First-principles data

Compound & Space group & Method & Conventional cell volume (16 atoms) [Å³] & Volume per atom [Å³] \\
\hline
orthorhombic Zr$_{3}$HfC$_{2}$N$_{2}$ & Cmmm, no. 65 & r2SCAN+SOC & 198.6 & 12.41 \\